Formula	Symmetry	Method	Remark	Percentage fall in electron velocity from its maximum on doubling the field [%]	Peak electron drift velocity [10⁷ cm/s]	Field required for 90% of maximum electron velocity [kV/cm]	Monte Carlo electron mobility along the field [cm²/Vs]	Mean electron energy ⟨E⟩ (F = 100 kV/cm) [eV]	Average electron velocity over the first 50 nm at 100 kV/cm [10⁷ cm/s]
InSiTe3	P-31m	ensemble Monte Carlo (on r2SCAN's valleys corrected by HSE06)	with couplings borrowed from higher states	15	0.52	50	120	0.214	0.67